First-principles data

Au(111) [Fm-3m]/GeF2(101) [P2_12_12_1] interface | r2SCAN+rVV10 (remark: this method failed a lab check: work of separation) | work of separation W_sep 0.527 J/m2
HfZrO4 in Pc, F on O's site next to Ga on Hf's site, an ordered alloy | HSE06 | binding energy Eb ((F_O-Ga_Hf)^+ formed from F_O^+ + Ga_Hf^0, energy released on pairing) 0.26 eV | binding energy Eb ((F_O-Ga_Hf)^0 formed from F_O^+ + Ga_Hf^-, energy released on pairing) 0.47 eV
PdCo3Ge4 in C2/m, No. 12 | PBEsol | volume per atom 13.5 Å3/atom
SnRu3Ti2 in P4/mmm, No. 123 | r2SCAN | absorption cross section per unit volume of a small sphere in water from 400 to 700 nm 6.5 μm²/μm³ | absorption cross section per unit volume of a small sphere in water from 700 to 1350 nm 2.2 μm²/μm³
MgInAlTe4 in I-4, at 300 K | r2SCAN+rVV10 | median free path ℓ of the phonons that carry heat 73 nm | median vg of heat-carrying phonons 1.6 km s⁻¹ | τ_median of heat-conducting phonons 41 ps
(010)-oriented SnCa2Se4 surface in Pbam, No. 55, 5.8 Å film | HSE06 | calculated band gap 1.77 eV
tetragonal copper monoxide in I4/mmm, No. 139 | r2SCAN+U+rVV10 | largest atom-resolved magnetic moment 0.65 μ_B | μ_0M_s 0.00 T | energy gain of the FM state over the most stable alternative spin configuration -149.5 meV per magnetic atom; vs experimental value: CuO (C2/c): ordered moment 0.6 μB (for Cu, approximate)
AuCu3Pd2 in Cmmm, No. 65 | r2SCAN | D(EF) with spin-orbit interaction 0.25 per eV per atom
WScO4 in Cmmm, No. 65, at 600 K | r2SCAN+U | median vg of heat-carrying phonons along the direction of lowest κ 2.6 km s⁻¹ | median lifetime of heat-carrying phonons along the direction of lowest thermal conductivity 5.4 ps
TaNiGa in F-43m | r2SCAN | volume per atom 15.4 Å3/atom
In4Ba5Te4S7 in Imm2, No. 44 | r2SCAN + SOC | intrinsic a-axis conductivity per unit relaxation time (σa/τ) at T = 900 K 0.00032 ×10¹⁸ per Ω m s
ordered W0.25Mo0.75B in Amm2, No. 38 | r2SCAN | average Bader volume per W atom 13.1 Å^3 | average Bader volume per Mo atom 12.4 Å^3 | average Bader volume per B atom 8.0 Å^3
Sn4In4Ag in I-42m, No. 121 | r2SCAN | per-atom electron population of the occupied Sn(5s) states 1.5 | mean energy of the filled tin 5s states measured from the Fermi level -6.99 eV | per-atom electron population of the occupied Sn(5p) states 2.5 | mean energy of the filled tin 5p states measured from the Fermi level -2.69 eV
InCo4La8 in C2/m, No. 12 | r2SCAN | stiffness coefficient c44 12.4 GPa | stiffness coefficient c55 15.0 GPa | stiffness coefficient c66 24.0 GPa | stiffness coefficient c15 5.6 GPa | stiffness coefficient c25 -3.5 GPa | stiffness coefficient c35 -5.3 GPa
pyrophyllite dehydroxylate (Al2Si4O11), -0.75% uniaxial strain along [010] | HSE06+D3(BJ) | calculated smallest valence-to-conduction band gap at the same k-point 6.182 eV | strain energy per atom 0.353 meV/atom | axial stress under uniaxial loading (tensile positive) -1.189 GPa
L10 NiFe in P4/mmm, +6.75% shear strain between [001] and [110] | PBEsol | average nearest-neighbour interatomic distance 2.399 angstrom | shortest bond length from Ni to its first coordination sphere 2.399 angstrom | longest center-to-vertex distance in the Ni coordination polyhedron 2.566 angstrom